First-principles data

Compound	Symmetry	Functional	r²SCAN+rVV10 κ$_{l}$,avg at T = 300 K [W/(m·K)]
ZnPo	F$\bar{4}$3m, No. 216	Boltzmann equation in r²SCAN+rVV10	10.64
CuAlGeTe$_{4}$	I$\bar{4}$, No. 82	Boltzmann equation in r²SCAN+rVV10	5.37